Crystal; Space group; System; Functional; Remark; Result
CaHgF₄; P4/mmm, no. 123; -; r2SCAN+D3(BJ); doubtful; hole effective mass (harmonic mean over directions) 4.941 m0
RbNaLi₂Se₂; P4mm, no. 99; -; r2SCAN; doubtful; hole effective mass (harmonic mean over directions) 0.986 m0
Na4TiO4; P-1; -; r2SCAN; without LO-TO splitting; highest phonon wavenumber at q = 0 (without LO–TO splitting) 768 cm-1
Ba₄MgIn₃; R3̄m, no. 166; -; PET-OMat-S (machine-learned potential); -; wavenumber of the lowest-lying optical phonon at the Brillouin zone centre (negative if imaginary) 42.10 cm-1
CaGeSeO₆; P312, no. 149; calculated at 600 K; r2SCAN; -; "κ_lat (a axis) 8.0 W m-1 K-1; lattice contribution to the b-axis thermal conductivity 8.0 W m-1 K-1; lattice part of the thermal conductivity along c 3.4 W m-1 K-1"
NdS₂; P2₁/c, no. 14; calculated at 600 K; r2SCAN; -; "frequency at 50% cumulative lattice thermal conductivity for 100 nm grains 63 cm-1; frequency at 90% cumulative lattice thermal conductivity for 100 nm grains 145 cm-1"
BaIrSnGe₂; I4mm, no. 107; -; r2SCAN; -; "main component V_zz of the EFG tensor at Ge 16.2 ×10²¹ V/m²; (V_xx − V_yy)/V_zz at the Ge site 0.14; Ge quadrupolar coupling magnitude 76.9 MHz; highest NQR transition frequency for Ge 12.8 MHz"
Sc₂ZrNbN₄; P2/m, no. 10; -; r2SCAN; -; electronic density of states at the Fermi level N(E_F) 0.33 per eV per atom
trigonal Ta₂C(011̄1) deposited on chalcopyrite AgGaTe₂(103); -; -; r2SCAN+rVV10; -; "minimum atom–atom distance between film and substrate 2.30 Å; interface dipole Δ 0.04 eV"
SrZnAsF; P4/nmm; Zn on Sr's site, in the growth that favours it most; r2SCAN with HSE06 band edges; -; "defect formation energy ΔH_D,q (q = 0, E_F = E_V) 2.37 eV; defect formation energy ΔH_D,q (q = -1, E_F = E_V) 3.27 eV; defect formation energy ΔH_D,q (q = -2, E_F = E_V) 4.39 eV"
Hf₃RuCu₂; P4/mmm, no. 123; -; r2SCAN; metallic, and in good metals electrons carry most of the heat; "K/μ 2.48; longitudinal sound velocity 4.40 km s⁻¹; v_t 2.26 km s⁻¹; average sound velocity 2.53 km s⁻¹; Debye temperature 294 K; κ_L,min 0.76 W m-1 K-1"
MnFe₅Al₂; P4̄m2, no. 115; (001)-oriented surface; RPBE; on (001), next to Al, Fe and Mn; RPBE energy of N₂ fragments coadsorbed on neighboring sites -0.39 eV
Mn3Fe2Sb(PO4)6; P1; 121Sb Mössbauer spectrum; r2SCAN; -; "Sb Mössbauer isomer shift with respect to InSb 9.47 mm/s; nuclear quadrupole coupling constant of antimony -1.94 mm/s; main component V_zz of the EFG tensor at Sb 4.42 ×10²¹ V/m²; (V_xx − V_yy)/V_zz at the Sb site 0.92"
chalcopyrite AgGaSe₂; -; -; r2SCAN; -; net magnetic moment μ 0.00 μB per atom
Ga3AlN4; Cm; -; r2SCAN; signs depend on the cell's orientation; "piezoelectric constant d11 1.1 pC/N; piezoelectric constant d12 -1.3 pC/N; piezoelectric constant d13 0.1 pC/N; piezoelectric constant d15 4.0 pC/N; piezoelectric constant d24 -1.7 pC/N; piezoelectric constant d26 -2.5 pC/N"
PtSnTe; P2₁3, no. 198; (110)-oriented surface, Pt₂SnTe termination above 2 Sn, from the bulk band edges; HSE06; -; surface ionisation energy 4.66 eV
Lu₂MgSiO₆; P2₁/c, no. 14; -; HSE06; -; calculated direct band gap 7.71 eV
C₇H₇ClO₂S; P2₁/c, no. 14; -; r2SCAN+rVV10; -; "effective mass of holes at 4° to the a-axis 8.4 m0; m*_h,b 14 m0; hole effective mass at 4° from the c* axis 21 m0"
I41md TaP(101) on C2/c LuNbO4(110); -; -; r2SCAN+rVV10; this method failed a lab check: work of separation; work of separation W_sep 1.22 J m⁻²
KNaZn₃O₄; Cm, no. 8; -; HSE06; -; calculated direct band gap 2.86 eV
Ba₅La₃Te₈; R3̄m, no. 166; (011̄2)-oriented surface; r2SCAN; -; molecular H₂ adsorption energy (DFT, r2SCAN) -0.12 eV
MgHg₂STe₂; P3m1, no. 156; -; PET-MAD-S 1.6 (machine-learned potential); -; bulk modulus 44 GPa
La₂SnO₂S₃; Pnma, no. 62; -; r2SCAN+rVV10; -; heat of formation -2.41 eV per atom
tetragonal PtS(101)/SiO₂(001) [P4₁2₁2] junction; -; -; r2SCAN+rVV10 with HSE06 band edges; -; "valence band offset E_v(PtS) − E_v(SiO₂) 3.51 eV; conduction band offset E_c(PtS) − E_c(SiO₂) -2.47 eV"
ML MoSi₂N₄ supported on HfTe₂; -; -; r2SCAN+rVV10; -; "work per unit area to rigidly separate the interface 0.271 J m⁻²; interfacial spacing 3.53 Å; work function Φ of the contact 4.85 eV; vacuum level change (sheet-covered minus bare surface) -0.135 eV"
Zr2Pd3Al; P63/mmc; -; r2SCAN; -; calculated E_gap 0.00 eV
SrAcB₁₂; Fm3̄m, no. 225; -; r2SCAN; -; "main component V_zz of the EFG tensor at Sr 0.00 ×10²¹ V/m²; main component V_zz of the EFG tensor at Ac 0.00 ×10²¹ V/m²; main component V_zz of the EFG tensor at B -1.00 ×10²¹ V/m²; (V_xx − V_yy)/V_zz at the B site 0.10; B quadrupolar coupling magnitude 0.986 MHz; highest NQR transition frequency for B 0.494 MHz"
ZrO₂/Ca₃Sb interface; -; -; r2SCAN; "a learned potential made the glass; this method failed a lab check: effective work function on HfO₂"; eWF 3.574 eV
Zr2Cu; I4/mmm; -; r2SCAN; -; "modulus of elasticity in shear 48 GPa; Young's modulus of elasticity 126 GPa"
tetragonal Cu₂CdGeSe₄(001) deposited on hexagonal WSe₂(0001); -; -; r2SCAN+rVV10; -; "work of separation W_sep 0.332 J m⁻²; minimum atom–atom distance between film and substrate 2.65 Å; interface dipole Δ 0.355 eV"
Sr5GeAs2; Pnma; -; r2SCAN; -; "D_calc 4.03 g/cm³; formation energy with respect to competing phases 9 meV atom⁻¹; E_coh per atom 3.40 eV per atom"
Li₄GeS₄; Pnma, no. 62; -; r2SCAN; -; "Li-projected mean phonon frequency 294 cm-1; Ge-projected mean phonon frequency 211 cm-1; S-projected mean phonon frequency 229 cm-1"